r²SCAN+rVV10 predicts that Tl3Sr2UTe6 in C2/m has a hole effective mass m_h* at 2° from [100] of 1.2 m₀, a hole effective mass along the b axis of 1.4 m₀ and an effective mass of holes at 2° to the ab-plane normal of 5.4 m₀.
r²SCAN+rVV10 gives Pb3In2Cl8 in C2/m a hole eff. mass (16° from [101]) of 0.48 m₀, a hole eff. mass (20° from [10−1]) of 0.87 m₀ and a hole effective mass along the b axis of 2.1 m₀.